Calculated properties

At the PBE+D3(BJ) level, AgInS2 (R-3m) shows a volume of the unit cell (hexagonal axes, 12 atoms) of 235.7 Å³. At the DFT (PBE) level, Sr2CuCBr (P4/mmm) shows a unit-cell volume of 117.4 Å³ and a number of formula units Z of 1. At the r²SCAN+rVV10 level, Be2GeSiP4 (I-42m) shows a conventional cell volume of 271.0 Å³ and a number of atoms in the cell of 16. According to DFT (PBEsol), CdPb2Se3 (Immm) has a cell volume V (12 atoms) of 316.5 Å³ and a volume per atom of 26.37 Å³. At the DFT (PBEsol) level, Mo2TiSb (Ama2) shows a cell volume V of 259.0 Å³, a number of atoms in the cell of 16 and a volume per atom of 16.19 Å³. At the DFT (PBEsol) level, HgAgNaSiSeTe3 (P1) shows a unit cell volume of 233.9 Å³, a number of atoms in the cell of 8 and a volume per atom of 29.24 Å³. According to MACE-MPA-0 (machine-learned potential), SrCrF6 (R-3m) has a volume of the conventional unit cell (hexagonal axes, Z = 3) of 327.7 Å³ and a volume per atom of 13.65 Å³. At the r²SCAN+rVV10 level, PbAs2Te4 (C2/c) shows a unit cell volume of 903.3 Å³ and a number of atoms in the cell of 28. At the DFT (PBEsol) level, InBN2 (P3m1) shows a unit cell volume of 41.54 Å³ and a number of formula units Z of 1. At the r2SCAN meta-GGA level, VLiCs3S5 (P-1) shows a cell volume (Z = 2) of 672.2 Å³ and a volume per atom of 33.61 Å³. According to MACE-MPA-0 (machine-learned potential), Tl2SbBi (I-42d) has a unit cell volume (Z = 4) of 638.8 Å³. According to r²SCAN+rVV10, Nb3Al2C (P4132) has a volume of the conventional unit cell of 355.4 Å³, a number of atoms in the cell of 24 and a volume per atom of 14.81 Å³. According to MACE-MPA-0 (machine-learned potential), In4AlP4As (R3m) has a cell volume V (hexagonal axes) of 777.3 Å³ and a number of formula units Z of 3. According to r2SCAN meta-GGA, Bi2Ga6Rh8Ba (Immm) has a conventional cell volume (68 atoms) of 1219 Å³ and a volume per atom of 17.93 Å³. At the DFT (PBEsol) level, Ta3Ir2PdGaIn2 (Amm2) shows a cell volume V (18 atoms) of 295.8 Å³ and a volume per atom of 16.44 Å³. According to DFT (PBE), CuAl2-type CrSb2 (I4/mcm) has a unit-cell volume (Z = 4) of 244.3 Å³ and a volume per atom of 20.36 Å³. At the r2SCAN meta-GGA level, Au2CuMn (Pmmn) shows a volume of the conventional unit cell (8 atoms) of 123.5 Å³. At the HSE06 hybrid DFT level, NiPt2Fe (C2/m) shows a unit-cell volume of 110.9 Å³ and a number of atoms in the cell of 8. At the DFT (PBEsol) level, WNbTe4 (Pmn2_1) shows a unit cell volume (12 atoms) of 299.8 Å³ and a volume per atom of 24.99 Å³. According to r2SCAN meta-GGA, TlLiGe2O6 (P-31c) has a unit cell volume (20 atoms) of 205.8 Å³. At the HSE06 hybrid DFT level, Ga4InAlPAs5 (Pmm2) shows a cell volume (12 atoms) of 280.4 Å³. At the DFT (PBEsol) level, Ni2PtCo2 (R3m) shows a cell volume V (hexagonal axes) of 174.5 Å³ and a number of atoms in the cell of 15. At the HSE06 hybrid DFT level, PdRhNi2AsP (P4mm) shows a cell volume of 76.11 Å³, a number of formula units Z of 1 and a volume per atom of 12.68 Å³. At the PET-OMat-S (machine-learned potential) level, Ba2Te2SeS (P1) shows a volume of the conventional unit cell (6 atoms) of 227.0 Å³ and a volume per atom of 37.83 Å³.